Y-Ir-Zn compound Y2Ir2Zn15 (space group R-3m) / r2SCAN / average QTAIM atomic volume of Y 16.1 Å3 / average QTAIM atomic volume of Ir 20.7 Å3 / average QTAIM atomic volume of Zn 14.6 Å3
Mn-Pd-Bi compound MnPd4Bi (space group C2/m) / r2SCAN / magnitude of the Bi quadrupole coupling constant 43.5 MHz / highest nuclear quadrupole resonance frequency of bismuth 6.68 MHz